DFT results

Compound	Symmetry	Case	Theory	Isotopically pure lattice thermal conductivity [W/(m K)]	Isochoric heat capacity [MJ/(m³ K)]	Heat capacity weighted anharmonic linewidth percent of frequency	Cubic forces at classical thermal displacements percent of harmonic
cubic Co₄B₆O₁₃	I4̄3m	600 K	r²SCAN+U	16	3.74	1.8	15